r2SCAN+rVV10 shifted to the HSE06 gap predicts that C13H18Cl2FeN4O (P1) has a static refractive index n(0) of 1.65, an ε_inf of 2.73, a refractive index n (λ = 589 nm) of 1.68, a long-wavelength birefringence of 0.141, a refractive-index anisotropy at 589 nm of 0.154 and an Abbe number of 40.
r2SCAN+rVV10 gives PtAsSe4 (C2/m) a ρλ product along the least favorable axis of 66.1 ×10⁻¹⁶ Ω m².
PBEsol gives hexagonal palladium monotelluride (-1.2% strain applied along the [1-100] axis) a density of states within about 0.2 eV of the Fermi energy of 0.505 states/eV per atom, an average electron speed at the Fermi level of 5.882 10⁵ m/s, a strain-induced change in total energy of 0.630 meV/atom and an axial stress under uniaxial loading (tensile positive) of -0.781 GPa.
PBEsol gives Hg4Se3Te (Cm) a lowest optical phonon frequency at Γ (imaginary shown as negative) of 16.34 1/cm.
r2SCAN+rVV10 with HSE06 band edges gives Cl substituting for O in C6H7BrO3 (P2_12_12_1) (4a (0.18, 0.53, 0.74)) a 0–0 transition energy for electron capture starting from charge state 0 of 3.01 eV and an E_rel (e⁻ capture at q = 0) of 2.20 eV.
HSE06 gives Na2RaFeV2O8 (C2/m) a magnitude of the largest Fe magnetic moment within atomic spheres of 3.47 μB.
AMSET without the carriers' screening of phonons (r2SCAN's bands fitted to HSE06's, with spin-orbit coupling) predicts that ZnAlSbTe (Pmn2_1) (temperature: 600, bands: hse06, carriers: holes, doping: 19) has an AMSET-calculated hole mobility μ_h at 600 K of 59 cm² V⁻¹ s⁻¹, a second-best-axis μ_p at 600 K computed with AMSET of 56 cm² V⁻¹ s⁻¹, a POP share of the total hole scattering rate at 600 K (pure crystal) of 92 %, an inverse hole lifetime due to polar phonons in the impurity-free crystal at 600 K of 58.6 per ps, a hole drift mobility μ computed using AMSET at a carrier density of 10¹⁹ cm⁻³ and 600 K of 43 cm² V⁻¹ s⁻¹ and a σ (p = 10¹⁹ cm⁻³, 600 K, AMSET) of 68 S/cm.
r2SCAN+U+rVV10 predicts that CsCuCrCl6 (C2) has a m* of holes at 7° from the a-axis of 24 mₑ.
r2SCAN gives lanthanum ruthenium germanide (La6Ru2Ge) (C2/c) a ruthenium electric field gradient (V_zz) of 13.0 ×10²¹ V/m², an electric field gradient asymmetry η at the ruthenium nucleus of 0.08, a magnitude of the Ru quadrupole coupling constant of 145 MHz, a highest Ru NQR frequency of 43.4 MHz, a germanium electric field gradient (V_zz) of -7.78 ×10²¹ V/m² and an electric field gradient asymmetry η at the germanium nucleus of 0.55.
r2SCAN+rVV10 predicts that an orthorhombic MoP2 (010)/tetragonal Co2B (101) junction has an interfacial work of separation of 3.03 J/m², a shortest distance across the interface of 2.02 Å and a contact potential difference V_CPD of 0.45 eV.
r2SCAN+rVV10 with HSE06 band edges predicts that PtO2 on CdI2 (remark: this method failed a lab check: barrier for holes) has a hole barrier from the bottom layer into the top layer of 1.48 eV.
r2SCAN+DMFT at 600 K with a fixed double counting predicts that cobalt palladium arsenide (CoPdAs) (P-62m) (double counting: fixed, bands: r2scan, kelvin: 600) has a proportion of states on the magnetic ions at the poorer edge of the DMFT band gap, defined as 0 if the gap is absent or set by a broad band of 0.00 %.
r2SCAN predicts that lanthanum cobalt sulfide (LaCoS3) (Pnma) has an E_above_hull of 71 meV/atom, a cohesive energy of the solid of 4.95 eV/atom and a theoretical density of 5.25 g/cm³.
r2SCAN gives garnet-type Ca3Zn3Te2O12 a Zn 3d orbital occupancy per atom of 9.9, a normalized first moment of the occupied Zn 3d projected density of states about the VBM of -3.95 eV, a Te 5s orbital occupancy per atom of 0.7, a normalized first moment of the occupied Te 5s projected density of states about the VBM of -9.31 eV, a Te 5p orbital occupancy per atom of 1.2 and a normalized first moment of the occupied Te 5p projected density of states about the VBM of -5.21 eV.
r2SCAN+rVV10 gives silver titanium telluride (AgTi2Te4) (P-1) a K/G of 2.13, a longitudinal wave velocity of 3.41 km s⁻¹, a transverse sound velocity of 1.83 km s⁻¹, an average sound velocity of 2.05 km s⁻¹, a Debye temperature of 206 K and a minimum lattice thermal conductivity κ_min of 0.45 W/mK.
r2SCAN predicts that Pd12Sn3As (P4/mmm) has an imaginary part of the dielectric constant due to interband transitions at 3 eV of 12 and an imaginary part of the dielectric constant due to interband transitions at 5 eV of 5.9.